| compound | space group | method | result |
|---|---|---|---|
| cubic KAg3ZrS4 | No. 215 | r2SCAN | conventional cell volume 246.1 Å³; number of formula units Z 1 |
| rhombohedral ordered Ba0.5Ca1.5Ni3Cu | No. 160 | r²SCAN+rVV10 | cell volume (hexagonal axes) 570.8 Å³; number of atoms in the cell 36; volume per atom 15.86 Å³ |
| tetragonal Ca2MgSn | No. 123 | r2SCAN | cell volume 113.4 Å³; number of atoms in the cell 4; volume per atom 28.36 Å³ |
| trigonal Cu2AlGaO4 | No. 164 | PBEsol | cell volume 83.19 Å³; number of formula units Z 1 |
| tetragonal K2PbTa2O7 | No. 139 | HSE06 | unit cell volume (24 atoms) 348.5 Å³ |
| orthorhombic palladium diselenide | - | r²SCAN+rVV10 | volume of the unit cell (12 atoms) 262.4 Å³ |
| KAsO3 | P212121 | HSE06+D3 | conventional cell volume (20 atoms) 339.0 Å³ |
| tetragonal Cs2PbSnCl6 | No. 123 | PBEsol | volume of the conventional unit cell (Z = 1) 346.6 Å³; volume per atom 34.66 Å³ |
| Ga2Al2P3Sb | Cm | HSE06 | conventional cell volume 358.1 Å³; number of formula units Z 2 |
| trigonal copper barium tin sulfide | No. 152 | r²SCAN+rVV10 | unit-cell volume (24 atoms) 547.0 Å³ |
| CuIn2PSe2 | I-4m2 | r²SCAN+rVV10 | conventional cell volume 295.8 Å³; number of atoms in the cell 12; volume per atom 24.65 Å³ |
| K2NiF4-type Ca2SiO4 | I4/mmm | LDA | volume of the conventional unit cell (Z = 2) 143.6 Å³ |
| A15 vanadium-gallium | - | rev-vdW-DF2 | cell volume (Z = 2) 107.3 Å³; volume per atom 13.41 Å³ |
| tetragonal BiHgO2I | No. 99 | r²SCAN+rVV10 | cell volume V (Z = 1) 116.1 Å³; volume per atom 23.21 Å³ |
| orthorhombic Pt3Pd3Ag3In2Ga | No. 35 | PBEsol | cell volume 382.1 Å³; number of formula units Z 2 |
| Ti6InSn | P-6m2 | r2SCAN | cell volume 143.2 Å³; number of formula units Z 1; volume per atom 17.90 Å³ |